Computed values

PBEsol gives ordered YTe<sub>1.25</sub>Se<sub>0.75</sub> (space group Fmm2) (remark: doubtful: the cell and its end members may not have kept one structure) a ΔE<sub>mix</sub> vs. P4/nmm YTe<sub>2</sub> and P4/nmm YSe<sub>2</sub> of 32.64 meV per atom.